BLYP predicts that Y2IrIn in P4/mmm, #123 (remark: doubtful: it includes the strain energy of another functional's geometry) has a heat of formation of -0.7 eV per atom.
r2SCAN gives SrCa2PdPt6B2 in R-3m, #166 a Sr 4d projected DOS at the Fermi level (states/eV per Sr atom) of 0.11, a Ca 3d projected DOS at the Fermi level (states/eV per Ca atom) of 0.17, a Pd 4d projected DOS at the Fermi level (states/eV per Pd atom) of 0.12, a Pt 5d projected DOS at the Fermi level (states/eV per Pt atom) of 0.12 and a B 2p projected DOS at the Fermi level (states/eV per B atom) of 0.19.